Calculated properties

r2SCAN, of the electrons alone, at long wavelengths gives Na2Zr3H4O5 (R3m, rhombohedral) a birefringence δ of 0.086 and a refraction index of 2.099.
r2SCAN, of the electrons alone, at long wavelengths predicts that SbTeI (antimony telluroiodide) (Pnma, orthorhombic) has a birefringence δ of 0.813 and a refraction index of 3.350.
r2SCAN, of the electrons alone, at long wavelengths predicts that rhombohedral perovskite rubidium germanium iodide has a birefringence δ of 0.002 and a refraction index of 2.672.
r2SCAN, of the electrons alone gives Li4SeBr2 (R3m, rhombohedral) a birefringence δ of 0.012 and a refraction index of 1.786.